Simulation summary

SrPd4O8 (space group No. 166) / DFT-r2SCAN / ΔEf -0.88 eV atom⁻¹
AgAlGe2O6 (space group No. 15), Ge-site vacancy / r²SCAN with HSE06 band edges (remark: further charges may be stable) / ZPL (e⁻ capture at q = 0) 1.72 eV / Franck–Condon shift for electron capture at charge 0 0.82 eV / average phonon energy ⟨ħω⟩ for electron trapping at a defect of charge 0 63 meV / configuration-coordinate crossing-point barrier for electron capture by the 0 charge state 0.25 eV / vertical emission energy for radiative electron capture by the 0 state 0.90 eV / PL FWHM (300 K, electron capture, initial charge 0) 0.58 eV
Ba4Ge3O10 (space group No. 139), under uniaxial strain of -0.75% in the [110] direction / DFT-PBEsol (remark: without LO-TO splitting) / highest optical phonon frequency at Γ 586 1/cm
Zn3Ga3Al (space group No. 176) / DFT-r2SCAN / average Bader volume per Zn atom 15.3 Å^3 / average Bader volume per Ga atom 17.8 Å^3 / average Bader volume per Al atom 13.7 Å^3